[MACE-MPA-0 (machine-learned potential)] Cl₆HgPdTl₂ (space group C2/m, no. 12): unit cell volume (20 atoms) = 675.8 Å³, volume per atom = 33.79 Å³
[r²SCAN] F₃Y (space group P6₃/m, no. 176): unit cell volume = 106.8 Å³, number of atoms in the cell = 8
[r²SCAN] Se₃W (space group Pm3̄m, no. 221): unit cell volume (Z = 1) = 118.1 Å³
[PBEsol] AlB2N3 (space group I-4m2): unit cell volume = 87.31 Å³, number of formula units Z = 2, volume per atom = 7.276 Å³